Within PBEsol+DMFT, tetragonal Cu2NiRh (I-4m2) is found to have an electronic specific-heat coefficient γ of 28.464 mJ/(mol K²).

Mg3Y4Fe2 (P2/m) was studied in PBEsol+DMFT, where its electronic specific-heat coefficient γ equals 53.397 mJ/(mol K²).

Within PBEsol+DMFT, Zr3VN4 (Pmm2) is found to have an electronic specific-heat coefficient γ of 13.416 mJ/(mol K²).

rhombohedral ordered Zr1.5Ti1.5Ir (R32) was studied in PBEsol+DMFT, where its electronic specific-heat coefficient γ equals 12.976 mJ/(mol K²).

Within PBEsol+DMFT, CaNiCuSi2 (I-4m2) is found to have an electronic specific-heat coefficient γ of 6.595 mJ/(mol K²).

Within PBEsol+DMFT, tetragonal Co2PdPt5 (I4/mmm) (+1.2% axial strain in the [001] direction) is found to have an electronic specific-heat coefficient γ of 195.36 mJ/(mol K²).

Within PBEsol+DMFT, tetragonal CoFe3Mn3Pt (P4mm) is found to have an electronic specific-heat coefficient γ of 82.96 mJ/(mol K²).

A (001)-oriented surface of tetragonal Ba2NiO4 (I4/mmm) (6.4 Å thick) was studied in PBEsol+DMFT, where its electronic specific-heat coefficient γ equals 6.979 mJ/(mol K²).

Ta3Pd (Pm-3n) was studied in PBEsol+DMFT, where its electronic specific-heat coefficient γ equals 7.848 mJ/(mol K²).

orthorhombic GaNiTa (Cmcm) ((010)-plane biaxial strain: -3%) was studied in PBEsol+DMFT, where its electronic specific-heat coefficient γ equals 3.354 mJ/(mol K²).

Within PBEsol+DMFT, hexagonal MoSb2Ti6 (P-62m) is found to have an electronic specific-heat coefficient γ of 20.304 mJ/(mol K²).

Within PBEsol+DMFT, IrNiGe4 (P4/mmm) is found to have an electronic specific-heat coefficient γ of 4.866 mJ/(mol K²).

YRuAl (P-6m2) was studied in PBEsol+DMFT, where its electronic specific-heat coefficient γ equals 4.839 mJ/(mol K²).

cubic AlRh7 (Fm-3m) was studied in PBEsol+DMFT, where its electronic specific-heat coefficient γ equals 22.536 mJ/(mol K²).

orthorhombic Ge2V (Fmmm) was studied in PBEsol+DMFT, where its electronic specific-heat coefficient γ equals 3.612 mJ/(mol K²).

Within PBEsol+DMFT, 1T-TiSe2 (P-3m1) (+3.6% uniaxial strain along [11-20], other dimensions held) is found to have an electronic specific-heat coefficient γ of 1.362 mJ/(mol K²).